| crystal | system | theory | Seebeck coefficient at 300 K and a carrier concentration of 1e+18 cm⁻³ [μV K⁻¹] | Seebeck coefficient at 300 K and a carrier concentration of 1e+19 cm⁻³ [μV K⁻¹] | Seebeck coefficient at 300 K and a carrier concentration of 1e+20 cm⁻³ [μV K⁻¹] | Seebeck coefficient at 300 K and a carrier concentration of 1e+21 cm⁻³ [μV K⁻¹] |
|---|---|---|---|---|---|---|
| orthorhombic antimony sulfide | p-type conduction | HSE06 + SOC | 470 | 281 | 148 | 64 |